DFT results

- the interface of Si0.5Ge0.5 on Ge(001): DFT-r2SCAN (remark: the alloy is an ordered stand-in) VBM of Si0.5Ge0.5 relative to Ge -0.08 eV, CBM of Si0.5Ge0.5 relative to Ge -0.13 eV